First-principles data

At the r²SCAN level, CaCuSSe2Tm in Cmcm shows a DOS effective mass md* of the conduction band of 0.68 m_0, an effective conduction band density of states (300 K) of 1.4e+19 per cm³, a ΔE to next CB of 0.42 eV, a hole effective mass mp* of 0.98 m_0, a hole DOS mass mdh of 1.3 m_0 and a valence band effective density of states Nv at 300 K of 3.6e+19 per cm³. At the r²SCAN level, SrZrN2 in I41/amd shows a DOS effective mass md* of the conduction band of 0.22 m_0, an effective conduction band density of states (300 K) of 2.7e+18 per cm³, a ΔE to next CB of 2.06 eV, a hole effective mass mp* of 0.83 m_0, a hole DOS mass mdh of 2.3 m_0 and a valence band effective density of states Nv at 300 K of 9e+19 per cm³. At the r²SCAN level, Gd4O4Se3 in Amm2 shows a DOS effective mass md* of the conduction band of 0.45 m_0, an effective conduction band density of states (300 K) of 7.5e+18 per cm³, an energy offset of the next same-spin conduction band of 1.07 eV, a separation between Ec↑ and Ec↓ of 0.08 eV, a hole effective mass mp* of 0.69 m_0 and a hole DOS mass mdh of 1.0 m_0. At the r²SCAN level, Na2P2Si in Ibam shows a DOS effective mass md* of the conduction band of 1.1 m_0, an effective conduction band density of states (300 K) of 2.8e+19 per cm³, a ΔE to next CB of 0.87 eV, a hole effective mass mp* of 1.4 m_0, a hole DOS mass mdh of 2.7 m_0 and a valence band effective density of states Nv at 300 K of 1.1e+20 per cm³.